Simulation summary

According to vdW-DF2, MgGa(11-20) (space group P-6m2, No. 187) (film 6.3 angstroms in thickness) has an E_vac − EF of 3.8 eV.
At the DFT (r2SCAN) level, ZrNi4Ag(111) (space group F-43m, No. 216) (Ag-terminated, with Ni beneath) shows an E_vac − EF of 4.8 eV.
According to DFT (r2SCAN), NiSi3P2(102) (space group P1, No. 1) (Si-terminated, with 2 P beneath) has an E_vac − EF of 5.3 eV.
At the SCAN+rVV10 level, ScS(10-10) (space group P63/mmc, No. 194) (film 6.1 angstroms in thickness) shows an E_vac − EF of 3.7 eV.
According to AM05, SrAuGa2Sn(010) (space group Imm2, No. 44) (film 9.3 angstroms in thickness) has an E_vac − EF of 3.5 eV.
At the DFT (r2SCAN) level, the (100) surface of La2MgPt2Zn3 (space group Cm) (ending in half a plane of La over La and 2 Zn) shows an E_vac − EF of 2.5 eV.